DFT results

Cu(111) on BP(110) (zinc blende structure) | r2SCAN+rVV10 with HSE06 band edges | electron barrier: 1.31 eV
Ca (111)/hexagonal BN (0001) Schottky contact | r2SCAN+rVV10 with HSE06 band edges (remark: this method failed a lab check: a barrier's change between two metals on one substrate) | electron barrier: 1.37 eV | hole barrier: 4.15 eV
Re/InP (001) | r2SCAN with HSE06 band edges (remark: this method failed a lab check: a barrier's change between two contacts on one III–V crystal; this method failed a lab check: a barrier's change between two nitrides or other such compounds on Si or Ge) | electron barrier: 0.334 eV | hole barrier: 1.00 eV
Bi(0001) on MgSiN2(010) (β-NaFeO2 structure) | r2SCAN+rVV10 with HSE06 band edges | electron barrier: 3.26 eV
Pm-3m VRh3(110) on P2/c Lu2WO6(100), fit 2 | r2SCAN+rVV10 with HSE06 band edges (remark: this method failed a lab check: a barrier's change between two metals on one substrate) | electron barrier: 0.699 eV | hole barrier: 4.04 eV
Ti5Si3 (10-10)/AlF3 (01-12) Schottky contact | r2SCAN+rVV10 with HSE06 band edges (remark: this method failed a lab check: a barrier's change between two metals on one substrate) | electron barrier: 3.25 eV | hole barrier: 7.49 eV
hexagonal Co (0001)/Mg4Nb2O9 (0001) Schottky contact | r2SCAN+rVV10 with HSE06 band edges (remark: this method failed a lab check: a barrier's change between two metals on one substrate) | electron barrier: 2.42 eV | hole barrier: 2.83 eV
Zn (0001)–quartz-structured SiO2 (0001) interface | r2SCAN+rVV10 with HSE06 band edges | electron barrier: 2.36 eV
Pt3Sn (111)–Mg2SiO4 (100) interface | r2SCAN+rVV10 with HSE06 band edges | electron barrier: 3.71 eV
Pt (111)–Li-ended LiAlO2 (101) interface | r2SCAN+rVV10 with HSE06 band edges | electron barrier: 3.65 eV
MgIn on diamond(111) | r2SCAN with HSE06 band edges (remark: this method failed its lab check) | electron barrier: 4.39 eV | hole barrier: 0.91 eV
Fdd2 Y3Ge5(011) on Cm InGa3N4(010) [wurtzite (11-20)] | r2SCAN+rVV10 with HSE06 band edges (remark: this method failed a lab check: a barrier's change between two metals on one substrate) | electron barrier: 0.31 eV | hole barrier: 1.88 eV
Pb (111)/monolayer WSSe (S side down) contact | r2SCAN+rVV10 with HSE06 band edges (remark: this method failed a lab check: a barrier's change between two contacts, against spectra) | electron barrier: 0.324 eV | hole barrier: 1.61 eV
MoB2 (10-14)/Ba2Bi2O5 (100) Schottky contact | r2SCAN+rVV10 with HSE06 band edges (remark: this method failed a lab check: a barrier's change between two metals on one substrate) | electron barrier: 0.74 eV | hole barrier: 1.99 eV
Zr2Si (211)/Bi12GeO20 (110) Schottky contact | r2SCAN+rVV10 with HSE06 band edges (remark: this method failed a lab check: a barrier's change between two metals on one substrate) | electron barrier: 1.18 eV | hole barrier: 2.20 eV
monolayer GaS on Pb(100) | r2SCAN+rVV10 with HSE06 band edges (remark: this method failed a lab check: a barrier's change between two contacts, against spectra) | electron barrier: 0.454 eV | hole barrier: 2.82 eV
Fm-3m Au(111) on Fm-3m MnSe(100) | r2SCAN+rVV10 with HSE06 band edges (remark: this method failed a lab check: a barrier's change between two metals on one substrate) | electron barrier: 1.62 eV | hole barrier: 0.582 eV
TaB/GaAs (110) | r2SCAN with HSE06 band edges (remark: this method failed its lab check) | electron barrier: 0.52 eV | hole barrier: 0.71 eV
aluminum replacing silicon at the interface between NiSi2(001) and Si(001), incorporated dose: 1.69x10^14 at/cm2 | HSE06 (remark: an idealized interface; the same calculation in r2SCAN failed its lab check) | electron barrier: 0.39 eV | hole barrier: 0.76 eV
Cu3Ge (001)/Cu2SiSe3 (010) Schottky contact | r2SCAN+rVV10 with HSE06 band edges (remark: this method failed a lab check: a barrier's change between two metals on one substrate) | electron barrier: 0.73 eV | hole barrier: 0.68 eV
amorphous Si0.7In0.3O1.85 on monolayer MoS2 | r2SCAN with hybrid band edges (remark: a learned potential made the glass; this method failed its lab check) | electron barrier: 0.932 eV | hole barrier: 3.357 eV
HoTl (110)/BP (110) Schottky contact | r2SCAN+rVV10 with HSE06 band edges (remark: this method failed a lab check: a barrier's change between two metals on one substrate; 4f levels left out) | electron barrier: 1.27 eV | hole barrier: 0.68 eV
Pm-3m PrB6(111) on R-3m B6As(0001) | r2SCAN+rVV10 with HSE06 band edges (remark: this method failed a lab check: a barrier's change between two metals on one substrate; 4f levels left out) | electron barrier: 2.74 eV | hole barrier: 0.65 eV
Ti3Al (0001)/cubic ZrO2 (111) Schottky contact | r2SCAN+rVV10 with HSE06 band edges (remark: this method failed a lab check: a barrier's change between two metals on one substrate) | electron barrier: 0.726 eV | hole barrier: 4.27 eV